Formula, Space group, Functional, Result
cubic LuNaRb2Cl6, Fm-3m, r²SCAN+rVV10, frequency of the uppermost Cl NQR line 3.41 MHz
orthorhombic IrCoCrW, Pmmm, r²SCAN, frequency of the uppermost Co NQR line 1.72 MHz